GaCu3Y4 [R-3m] by r2SCAN => volume of the conventional unit cell (hexagonal axes) 511.7 Å³, number of atoms in the cell 24, volume per atom 21.32 Å³
2H-WSe2 [P63/mmc] by LDA => volume of the conventional unit cell 117.1 Å³, number of atoms in the cell 6, volume per atom 19.51 Å³
Ti2CN4 [P-1] by r2SCAN+rVV10 => volume of the conventional unit cell (Z = 10) 869.4 Å³, volume per atom 12.42 Å³
CuCo5Ni5 [Cm] by EAM (force field) => volume of the conventional unit cell 243.9 Å³, number of formula units Z 2
PdK2S2 [Pbam] by LDA => volume of the conventional unit cell 226.1 Å³, number of formula units Z 2, volume per atom 22.61 Å³
Sn2S3Se [Pm] by rVV10 => volume of the conventional unit cell 146.8 Å³, number of atoms in the cell 6, volume per atom 24.47 Å³
Co2LuGe2 [Fmmm] by PBEsol => volume of the conventional unit cell 296.3 Å³, number of formula units Z 4
Ni3Zr3Sb4 [I-43d] by r2SCAN => volume of the conventional unit cell 752.0 Å³, number of atoms in the cell 40